Simulation summary

r²SCAN run on (210) inverse perovskite Sc3InN surface finished: γ_surf = 1.9 J/m^2
r2SCAN+D3(BJ) run on (11-20) hafnium(IV) nitride surface (space group R-3m), thickness t = 5.1 Å finished: γ_surf = 2.9 J/m^2
r2SCAN+rVV10 run on NaCuS2 (space group P21/c), (001) surface finished: γ_surf = 0.4 J/m^2
r²SCAN run on (11-23) LuScVFe3 surface (space group R3m) finished: γ_surf = 1.9 J/m^2